Computed values

| Formula | Symmetry | Functional | Result |
|---|---|---|---|
| LaGa2Al | Amm2, #38 | r2SCAN meta-GGA | energy above hull 64 meV/atom; cohesive energy 3.90 eV/atom; states at Fermi level 0.30 per eV per atom; unenhanced Sommerfeld coefficient 2.88 mJ/(mol K²); density 5.81 g/cm³ |
| Mo2Rh3Zn | P4/mmm | r2SCAN meta-GGA | energy above hull 6 meV/atom; cohesive energy 5.13 eV/atom; states at Fermi level 0.55 per eV per atom; unenhanced Sommerfeld coefficient 7.80 mJ/(mol K²); density 11.09 g/cm³ |
| LaMg2GaSn | I4mm, #107 | r2SCAN meta-GGA | energy above hull 20 meV/atom; cohesive energy 3.23 eV/atom; states at Fermi level 0.61 per eV per atom; unenhanced Sommerfeld coefficient 7.20 mJ/(mol K²); density 5.05 g/cm³; formation energy with spin-orbit coupling -0.540 eV/atom |
| Sc3AlSi2 | Immm, #71 | r2SCAN meta-GGA | energy above hull 40 meV/atom; cohesive energy 4.89 eV/atom; states at Fermi level 0.56 per eV per atom; unenhanced Sommerfeld coefficient 7.86 mJ/(mol K²); density 3.22 g/cm³ |